Au3NiMn2 [Cmmm] | PBEsol | unit cell volume: 177.4 Å³ | number of formula units Z: 2
Cs6SeI4 [R-3c] | r2SCAN+rVV10 | unit cell volume (hexagonal axes): 3466 Å³ | number of formula units Z: 6
HfMg2O4 [C2/m] | PBEsol | unit cell volume: 177.2 Å³ | number of formula units Z: 2 | volume per atom: 12.66 Å³
Nb4Ba2KO12 [I4/mmm] | r²SCAN | unit cell volume (Z = 2): 521.7 Å³
Sn2Tc5ReAs12 [Fmm2] | r2SCAN+rVV10 | unit cell volume (Z = 4): 1370 Å³ | volume per atom: 17.12 Å³
PbSi5C6 [Pmm2] | HISS | unit cell volume: 133.5 Å³ | number of atoms in the cell: 12
NdScO4 [Cm] | PBEsol | unit cell volume: 145.7 Å³ | number of formula units Z: 2
Ba6Ga2O8(O2) [I4/m] | r²SCAN | unit cell volume (36 atoms): 643.3 Å³
Ti5ZrHfSc [Amm2] | r²SCAN | unit cell volume: 311.5 Å³ | number of atoms in the cell: 16
SiI3 [R-3] | PET-OMat-S+D3(BJ) (machine-learned potential) | unit cell volume (hexagonal axes): 973.9 Å³ | number of atoms in the cell: 24
NbLi3S4 [P-43m] | PBEsol | unit cell volume (Z = 1): 217.1 Å³
Ge3SiO8 [Pmmm] | r²SCAN | unit cell volume: 107.4 Å³ | number of formula units Z: 1
AlCu2La5 [I4/mcm] | r²SCAN | unit cell volume (32 atoms): 913.6 Å³
cubic MgO2 | TM | unit cell volume: 112.8 Å³ | number of formula units Z: 4
NbTaK2Te4 [P-6m2] | r2SCAN+rVV10 | unit cell volume: 221.5 Å³ | number of atoms in the cell: 8 | volume per atom: 27.69 Å³
C13H10N4S5 [C2] | r2SCAN+D3(BJ) | unit cell volume (Z = 2): 785.6 Å³
SiS2 [P42/mnm] | PBEsol | unit cell volume: 102.8 Å³ | number of formula units Z: 2
TiZrN2 [P4/mmm] | LDA | unit cell volume (4 atoms): 42.25 Å³
VTi3Si4 [Pmmm] | PET-MAD-S 1.6 (machine-learned potential) | unit cell volume (Z = 1): 112.4 Å³
Nb3CN2 [P-3m1] | MACE-MPA-0 (machine-learned potential) | unit cell volume: 134.1 Å³ | number of atoms in the cell: 12
zinc-blende GaP [F-43m] | LAK | unit cell volume: 168.1 Å³ | number of atoms in the cell: 8
LiO [P42/mnm] | HSE06 | unit cell volume: 77.68 Å³ | number of atoms in the cell: 8
MoW3S3Se5 [P3m1] | CHGNet 0.3.0+D3(BJ) (machine-learned potential) | unit cell volume: 227.2 Å³ | number of formula units Z: 1
Ga2CuLiSe4 [I-4] | PBEsol | unit cell volume (Z = 2): 357.8 Å³